Calculations on CaYRh₂As₂ (calcium yttrium rhodium arsenide) [P3̄m1] with DFT (r2SCAN) yield a width of the energy range where the principal components of Re ε differ in sign of 0.93 eV and a mean imaginary dielectric constant ε₂ due to interband transitions at wavelengths of 800 to 2500 nm of 18.
Calculations on Mg3Cr3O8 [R-3m] with r2SCAN+U yield a L* of 40, a CIE 1976 a* coordinate of 1, a b* of -5 and a metric chroma C*_ab of 5.
With r2SCAN+rVV10, we obtain for Ca3TeSe2 [P-3m1] (at 300 K) a force from third-order IFCs as % of that from second-order IFCs at classical thermal displacements of 19, a percentage of the inverse lifetime of heat-carrying phonons due to four-phonon collisions of 9 and a percentage of lattice thermal conductivity from wave-like tunnelling of 2.
With Boltzmann equation in the hybrid HSE06, we obtain for CuBe2BS4 [I-4] (temperature: 300) an average lattice thermal conductivity at 300 K (HSE06) of 23.2 W/m-K, a LTC in the most thermally resistive direction at 300 K from the phonon Boltzmann equation at the HSE06 level of 20.76 W/m-K, a max/min LTC anisotropy at 300 K (DFT-HSE06 + BTE) of 1.18, a phonon ⟨Γ/ω⟩ at 300 K (HSE06, BTE) of 0.75 % and a coherence fraction κ_C/κ_L at 300 K (HSE06, BTE) of 0.56 %.
Calculations on Cs3Ga2AlTe6 [C2/c] with r2SCAN+rVV10 yield an average volume per atom of 40 Å³/atom.
Calculations on CNb₂Sb₂ [R3̄m] with r2SCAN+rVV10 yield an EFG V_zz (Nb) of -0.30 ×10²¹ V/m², an EFG asymmetry parameter η at the Nb site of 0.00, a magnitude of the Nb quadrupole coupling constant of 2.36 MHz, a max. NQR freq. (Nb) of 0.393 MHz, an EFG V_zz (C) of 0.00 ×10²¹ V/m² and an EFG V_zz (Sb) of -37.0 ×10²¹ V/m².
Calculations on AgAu₂Cd₄ intermetallic [R3̄m] with DFT (r2SCAN) yield an EFG asymmetry parameter η at the Ag site of 0.00.
Calculations on KDyCdTe₃ (potassium dysprosium cadmium telluride) [Cmcm] (temperature: 300, mass of: K, mass: 132.9) with Boltzmann equation in r2SCAN+rVV10, with K's mass set to 132.9 yield an off-diagonal share of the phonon thermal conductivity at 300 K from r2SCAN Boltzmann transport with one atomic species assigned a different mass of 10.83 %, a Γ_4ph/Γ_total of heat-carrying phonons at 300 K (r2SCAN, BTE, mass of one element changed) of 19.1 %, a mean free path above which phonons carry half of the heat at 300 K (Boltzmann transport equation, r²SCAN, altered mass for one element) of 8.2 nm, a r2SCAN phonon thermal conductivity in the a direction at 300 K from Boltzmann transport theory with one element's mass artificially altered of 1.20 W/m-K, a r2SCAN lattice thermal conductivity κ_lat in the b direction at 300 K from the Boltzmann transport equation with one element's mass altered of 0.37 W/m-K and a c-axis lattice thermal conductivity at 300 K from the Boltzmann transport equation in r2SCAN with the atomic mass of one element altered of 0.61 W/m-K.
Calculations on LiMnF₄ (lithium manganese fluoride) [P2₁/c] with r2SCAN+U yield a Mn–F nearest-neighbor distance of 1.83 Å and a Li–F nearest-neighbor distance of 1.99 Å.
With DFT (r2SCAN), we obtain for the (110) face of YNi₄Al₈ intermetallic [I4/mmm] (YNi₂-terminated, with 2 Al beneath) a work function of 3.2 eV.
Calculations on CCoFeGe₂La₂ [Cm] with DFT (r2SCAN) yield an EFG V_zz (Fe) of -2.84 ×10²¹ V/m², an EFG asymmetry parameter η at the Fe site of 0.50, an EFG V_zz (Co) of 1.88 ×10²¹ V/m², an EFG asymmetry parameter η at the Co site of 0.83, a magnitude of the Co quadrupole coupling constant of 19.1 MHz and a max. NQR freq. (Co) of 3.79 MHz.
With LAK, we obtain for CdZr intermetallic [P4/nmm] an average volume per atom of 23 Å³/atom.
With DFT (r2SCAN), we obtain for BaCa₂O₁₈Sn₃Te₃ [P312] (temperature: 300) a lattice thermal conductivity along the most conductive direction at 300 K (BTE, r2SCAN) of 7.37 W/m-K, a directionally averaged lattice thermal conductivity κ_l at 300 K for a monoisotopic composition (Peierls–Boltzmann equation, r2SCAN) of 5.88 W/m-K, a four-phonon scattering fraction for heat-carrying modes at 300 K from the Boltzmann transport equation with r2SCAN of 4.9 %, a phonon mean free path at 50% cumulative lattice thermal conductivity at 300 K (BTE, r2SCAN) of 29.2 nm, a BTE-calculated LTC along the a axis at 300 K using r2SCAN of 7.37 W/m-K and a κ_L along b at 300 K (r2SCAN, phonon BTE) of 7.37 W/m-K.
With r2SCAN+rVV10, we obtain for AsBiO₃ [P2₁/m] an effective mass of electrons at an angle of 7° to the crystallographic a axis of 0.40 mₑ, an electron effective mass at 7° from the normal to the ab plane of 0.69 mₑ and an effective electron mass in the b direction of 1.5 mₑ.
Calculations on iron incorporated on the scandium sublattice (Fe(Sc)) in Sr₆Sc₂Al₄O₁₅ (strontium scandium aluminum oxide) [C2] (in the growth that favours it most) with r2SCAN with HSE06 band edges yield an energy of formation for net charge 0 with the electron chemical potential at the VBM of 0.75 eV, an energy of formation for net charge -1 with the electron chemical potential at the VBM of 4.34 eV, an energy of formation for net charge -2 with the electron chemical potential at the VBM of 10.08 eV and an energy of formation for net charge -3 with the electron chemical potential at the VBM of 15.42 eV.
Calculations on Ba3Cu9Zn2 [Immm] with DFT (r2SCAN) yield an interband imaginary permittivity ε″ at 0.5 eV of 75, an interband imaginary permittivity ε″ at 0.75 eV of 49, an interband imaginary permittivity ε″ at 1 eV of 37, an interband imaginary permittivity ε″ at 1.25 eV of 27, an interband imaginary permittivity ε″ at 1.5 eV of 21 and an interband imaginary permittivity ε″ at 2 eV of 10.
With hybrid DFT (HSE06), we obtain for Fr₂PaF₆ (francium protactinium fluoride) [P3̄m1] a theoretical energy gap of 3.1 eV.
With DFT (r2SCAN), we obtain for the (0001) surface of TaNbAuC [R-3m] (remark: on (0001), next to Au) an E_a(H₂O(g) dissociative adsorption, r2SCAN) of 1.28 eV, a r2SCAN E_act for H₂O_ads dissociation of 1.56 eV, an E_TS for H₂O dissociation in r2SCAN of 1.28 eV and a r2SCAN final-state (FS) energy of H₂O split into neighbouring adsorbates of 0.82 eV.
With r2SCAN+rVV10, we obtain for Cs₆ReP₄ (cesium rhenium phosphide) [P6₃mc] a cesium 5p occupation number per atom of 5.9, a Cs 5p-band center vs. E_F (occupied states) of -10.54 eV, a rhenium 5d occupation number per atom of 5.8, a Re 5d-band center vs. E_F (occupied states) of -3.92 eV, a phosphorus 3p occupation number per atom of 4.2 and a P 3p-band center vs. E_F (occupied states) of -2.64 eV.
Calculations on HoErAg2Se4 [Cmm2] with DFT (r2SCAN) (remark: 4f levels left out) yield a theoretical direct band gap of 1.38 eV.
Calculations on K₂ZnO₂ (potassium zinc oxide) [I4/mmm] with DFT-PBEsol yield a lowest Γ-point phonon frequency excluding acoustic modes (imaginary reported as negative) of 82.61 1/cm, an average high-frequency dielectric constant of 2.938, a n_avg (long-wavelength limit, mean over directions) of 1.714 and a birefringence Δn (n_e − n_o) of 0.120.
Calculations on BaFe2H6 [P6/mmm] with DFT (r2SCAN) yield a mean net atomic charge of Ba from Bader analysis of 1.45 e, a mean net atomic charge of Fe from Bader analysis of 0.72 e and a mean net atomic charge of H from Bader analysis of -0.48 e.
With hybrid DFT (HSE06), we obtain for parsonsite (O₁₀P₂Pb₂U) a theoretical direct band gap of 3.60 eV, a theoretical band gap with SOC of 3.44 eV and a theoretical minimum direct band gap with spin-orbit coupling of 3.44 eV.
Calculations on ordered Ag₃In₀.₅Al₀.₅ [P4/mmm] with DFT (r2SCAN) yield an abs. cross section per particle volume (small sphere in water, 400–700 nm) of 22 μm²/μm³ and an abs. cross section per particle volume (small sphere in water, 700–1350 nm) of 2.2 μm²/μm³.